First-principles data

| Crystal | Method | Remark | Result |
|---|---|---|---|
| non-crystalline 89.5SiO<sub>2</sub>–7.2Al<sub>2</sub>O<sub>3</sub>–3.3B<sub>2</sub>O<sub>3</sub> (mol%) | r²SCAN+rVV10 | a learned potential made the glass | average Z*(Al) 2.60 e; average Z*(B) 2.15 e; average Z*(O) -1.60 e; average Z*(Si) 3.21 e |
| non-crystalline 50.9Ta<sub>2</sub>O<sub>5</sub>–27.7Ga<sub>2</sub>O<sub>3</sub>–21.4HfO<sub>2</sub> (mol%) | r²SCAN+rVV10 | a learned potential made the glass | average Z*(Ga) 3.21 e; average Z*(Hf) 5.15 e; average Z*(O) -2.32 e; average Z*(Ta) 5.82 e |
| amorphous Ge32Te35S33 | r²SCAN+rVV10 | a learned potential made the glass | average Z*(Ge) 2.35 e; average Z*(S) -1.88 e; average Z*(Te) -0.42 e |
| amorphous In81Ge19 oxide | r²SCAN+rVV10 | a learned potential made the glass | average Z*(Ge) 3.44 e; average Z*(In) 3.31 e; average Z*(O) -2.09 e |
| non-crystalline Si<sub>16</sub>Sb<sub>12</sub>Te<sub>49</sub>S<sub>23</sub> | r²SCAN+rVV10 | a learned potential made the glass | average Z*(S) -1.75 e; average Z*(Sb) 2.59 e; average Z*(Si) 2.54 e; average Z*(Te) -0.64 e |
| non-crystalline 47.3SnO<sub>2</sub>–34.3ZnO–10.7Al<sub>2</sub>O<sub>3</sub>–7.7Ga<sub>2</sub>O<sub>3</sub> (mol%) | r²SCAN+rVV10 | a learned potential made the glass | average Z*(Al) 2.92 e; average Z*(Ga) 2.98 e; average Z*(O) -2.01 e; average Z*(Sn) 3.98 e; average Z*(Zn) 2.17 e |
| non-crystalline As<sub>31</sub>Ge<sub>12</sub>Sb<sub>9</sub>Se<sub>48</sub> | r²SCAN+rVV10 | a learned potential made the glass | average Z*(As) 0.60 e; average Z*(Ge) 2.34 e; average Z*(Sb) 2.24 e; average Z*(Se) -1.42 e |
| non-crystalline 66.7La<sub>2</sub>O<sub>3</sub>–21.7ZrO<sub>2</sub>–11.7HfO<sub>2</sub> (mol%) | r²SCAN+rVV10 | a learned potential made the glass | average Z*(Hf) 4.79 e; average Z*(La) 4.11 e; average Z*(O) -2.67 e; average Z*(Zr) 4.94 e |
| non-crystalline 74.2SnO<sub>2</sub>–17In<sub>2</sub>O<sub>3</sub>–8.8Ga<sub>2</sub>O<sub>3</sub> (mol%) | r²SCAN+rVV10 | a learned potential made the glass | average Z*(Ga) 3.06 e; average Z*(In) 3.37 e; average Z*(O) -2.10 e; average Z*(Sn) 4.09 e |
| non-crystalline Si<sub>0.83</sub>Ca<sub>0.17</sub>O<sub>1.696</sub>N<sub>0.089</sub> | r²SCAN+rVV10 | a learned potential made the glass | average Z*(Ca) 2.34 e; average Z*(N) -1.99 e; average Z*(O) -1.68 e; average Z*(Si) 3.18 e |
| non-crystalline 69.1SnO<sub>2</sub>–18.6GeO<sub>2</sub>–9.3ZnO–3.1Al<sub>2</sub>O<sub>3</sub> (mol%) | r²SCAN+rVV10 | a learned potential made the glass | average Z*(Al) 2.95 e; average Z*(Ge) 3.69 e; average Z*(O) -2.02 e; average Z*(Sn) 4.11 e; average Z*(Zn) 2.31 e |
| non-crystalline Si<sub>0.95</sub>Al<sub>0.05</sub>O<sub>1.05</sub>N<sub>0.617</sub> | r²SCAN+rVV10 | a learned potential made the glass | average Z*(Al) 2.66 e; average Z*(N) -2.08 e; average Z*(O) -1.76 e; average Z*(Si) 3.15 e |